First-principles data

formula & symmetry & functional & conventional cell volume [Å³] & number of atoms in the cell & volume per atom [Å³] \\
\hline
tungsten arsenide (WAs) & I4$_1$md, #109 & GGA-PBEsol & 128.3 & 8 & 16.04 \\